Computed values

## TiRh7 (Fm-3m), +1% biaxial strain in the (001) plane
PET-MAD-S 1.6 (machine-learned potential) results
lowest zone-center optical phonon frequency (negative if imaginary): 98.69 cm^-1

## Li₃TiV₂O₆ (#2)
r2SCAN+U results
energy above the ground-state hull: 11 meV per atom
calculated density: 4.08 g/cm³

## ordered Cd₀.₇₅Zn₀.₂₅Te (#121), hole-type charge carriers
HSE06 + spin-orbit coupling results
Seebeck coefficient at 900 K and a carrier concentration of 1e+18 cm⁻³: 616 μV K⁻¹
Seebeck coefficient at 900 K and a carrier concentration of 1e+19 cm⁻³: 419 μV K⁻¹
Seebeck coefficient at 900 K and a carrier concentration of 1e+20 cm⁻³: 229 μV K⁻¹
Seebeck coefficient at 900 K and a carrier concentration of 1e+21 cm⁻³: 88 μV K⁻¹

## YInF₆ (#148)
r2SCAN results
CBM effective mass: 0.66 m0

## Co₅Si (#164), hydrogen in an interstitial position
r2SCAN results
binding energy for single-H insertion: -2.11 eV
relaxation volume of one H interstitial: -8.9 Å^3

## K2CaCdP2 (Ibam)
r2SCAN+rVV10 results
electron m* (∥ c): 0.22 m0
electron effective mass along the a axis: 0.30 m0
me* along b: 0.30 m0

## FeBe₃B₂ (#44)
r2SCAN results
volume: 6.8 Å3/atom

## BaZn₂(PO₄)₂ (#14)
r2SCAN results
total (electronic + ionic) dielectric constant: 7.0

## CaAgGaF6 (P-31c)
r2SCAN results
incompressibility: 49 GPa

## Co₄Ga₃Sn (#166)
r2SCAN results
elastic constant C13: 119.6 GPa
elastic constant C33: 248.7 GPa
elastic constant C44: 64.86 GPa
maximum local spin moment: 0.837 Bohr magnetons
Poisson's ratio (Voigt–Reuss–Hill average): 0.321
aggregate compressional wave velocity VP: 5.306 km s⁻¹

## AgCuHgSnTe₄ (#82), electron carriers
r2SCAN + spin-orbit coupling results
remark: The undoped crystal's own electrons and holes change the coefficient by 10 μV/K or more up to 10¹⁹ per cm³ at 300 K, up to 10²⁰ at 600 K and up to 10²⁰ at 900 K, and the second set's often at heavier doping and lower temperature too. Those values hang on the overlap, and on giving electrons and holes the same relaxation time. r2SCAN can close a real gap. HSE06 gives these bands a gap of 0.11 eV
Seebeck coefficient at 300 K and a carrier concentration of 1e+18 cm⁻³: -12 μV K⁻¹
Seebeck coefficient at 300 K and a carrier concentration of 1e+19 cm⁻³: -17 μV K⁻¹
Seebeck coefficient at 300 K and a carrier concentration of 1e+20 cm⁻³: -44 μV K⁻¹
Seebeck coefficient at 300 K and a carrier concentration of 1e+21 cm⁻³: -15 μV K⁻¹

## Ge₃(PO₄)F₃ (#146)
r2SCAN results
CBM effective mass: 1.10 m0

## TbWB₄ (#55)
r2SCAN results
electron m* (∥ c): 0.37 m0
electron effective mass along the a axis: 0.50 m0
me* along b: 0.77 m0

## SiSeS (#65)
r2SCAN+rVV10 results
elastic constant C44: 4.0 GPa
elastic constant C55: 6.4 GPa
elastic constant C66: 12.6 GPa

## cubic Rb₂TeCl₆ (111) with a trigonal Ge₂Sb₂Te₅ (0001) overlayer
r2SCAN+rVV10 results
W_sep: 0.227 J m-2
closest atomic contact across the interface: 3.70 Å
interfacial dipole shift: 0.141 eV

## KBaBi (#216)
PBEsol results
lowest zone-center optical phonon frequency (negative if imaginary): 80.00 cm^-1
optical birefringence (extraordinary minus ordinary): 0.000

## a-C₉₀Si₁₀ (3.235 g/cc)
r2SCAN+rVV10 results
remark: a learned potential made the glass
E-modulus: 620.132 GPa
average coordination number: 3.836
mean bond length: 1.613 Å
energy of formation: 0.600 eV per atom
calculated pressure: 10.367 GPa

## Pb₄O(BO₃)(PO₄) (#14), nitrogen incorporated on the oxygen sublattice, Wyckoff site 4e at 0.21, 0.72, 0.16, growth conditions giving the lowest defect formation energy
r2SCAN with HSE06 band edges results
remark: further charges may be stable
formation energy ΔEf with the Fermi level at the center of the bandgap: 2.42 eV

## Sr₂GeO₄ (#164), (022̄1) surface plane
r2SCAN results
surface energy per unit area: 0.82 J m-2

## Cs₂SnGeBr₆ (#225)
r2SCAN+rVV10 results
highest zero-field quadrupole resonance frequency of the Br nuclei: 98.6 MHz

## Y₂Pt₄CuAl₃ (#115)
r2SCAN results
elastic constant C11: 173 GPa
elastic constant C12: 133 GPa
elastic constant C13: 116 GPa
elastic constant C33: 195 GPa
elastic constant C44: 46.5 GPa
elastic constant C66: 64.7 GPa

## Rb₄BeAs₂ (#166)
r2SCAN+rVV10 results
CBM effective mass: 0.30 m0

## ZnCrO₄ (#14)
HSE06 results
calculated energy band gap: 3.59 eV

## RbInF₄·2H₂O (#15)
r2SCAN results
volume: 12.5 Å3/atom

## BaCoAs₂ (#42)
r2SCAN results
Ba 5d PDOS at EF (states/eV/Ba atom): 0.26
Co 3d PDOS at EF (states/eV/Co atom): 0.76
As 4s PDOS at EF (states/eV/As atom): 0.008
As 4p PDOS at EF (states/eV/As atom): 0.23

## Sc₅Si₃ (#193)
r2SCAN+rVV10 results
calculated density: 3.29 g/cm³
E_compound − E_competing phases: -90 meV per atom
cohesion energy: 5.27 eV per atom
DOS at EF: 0.59 per eV per atom
experiment: density = 3.3 g/cm³ (Mn5Si3 type)

## BaMnSbF (#129)
GW (G0W0@r2SCAN) results
calculated energy band gap: 1.62 eV

## Mg₄Sb₂O₉ (#2)
r2SCAN results
mean Bader charge on magnesium atoms: 1.76 e
mean Bader charge on antimony atoms: 3.02 e
mean Bader charge on oxygen atoms: -1.45 e

## La₃Mg₂Pd₃In (#38)
r2SCAN results
ρ × λ (worst axis): 35.6 ×10⁻¹⁶ Ω m²

## hexagonal Mg (101̄0) with a cubic V₃Si (100) overlayer, fit 4
r2SCAN+rVV10 results
W_sep: 2.36 J m-2
closest atomic contact across the interface: 2.54 Å
work function difference (film minus the substrate): 0.647 eV

## NdFeGe2 (P-1)
r2SCAN results
remark: metallic, and in good metals electrons carry most of the heat
T_Debye: 288 K
κph,min: 0.69 W/mK

## beta-B₂O₃ (#36)
r2SCAN, from the elastic constants results
polycrystalline longitudinal sound velocity: 11.38 km s⁻¹
polycrystalline transverse sound velocity: 7.42 km s⁻¹
elastic Debye temperature: 1235 K
experiment: B2O3 (amorphous): longitudinal speed of sound = 3315 m/s, Debye temperature = 259 K (low-temperature limit); B2O3 (amorphous, glass): transverse speed of sound = 1.933 km/s (ultrasonic)